With r²SCAN+U, we obtain for CeLi₂KI₆ (space group R3) a depth of the opposite-spin VBM below the overall VBM of 0.45 eV and an opposite-spin CBM relative to the overall CBM of 0.88 eV.
Calculations on HgAg₂Br₃Cl (space group Cm) with r²SCAN+rVV10 shifted to the HSE06 gap yield a n_∞ of 2.19, an electronic contribution to the dielectric constant of 4.81, a real part of the complex refractive index at 589 nm of 2.34, a birefringence Δn at long wavelengths of 0.213, an optical anisotropy Δn (589 nm) of 0.295 and an E_onset (direct absorption, α = 1/μm) of 2.59 eV.
With r²SCAN+U, we obtain for Ge₂V₂O₇ (space group C2/c) a modulus of rigidity (G) of 44.3 GPa, an elastic modulus (E) of 116 GPa, a Poisson's ratio of 0.31, a density ρ of 4.26 g/cc, a B of 84.0 GPa and a universal anisotropy index A^U of 1.3.
With HSE, we obtain for Pb₂CuNi (space group P3̄m1) (cell parameters taken from NiCuSb₂) (remark: without LO-TO splitting) a highest phonon wavenumber at q = 0 (without LO–TO splitting) of 221 cm⁻¹.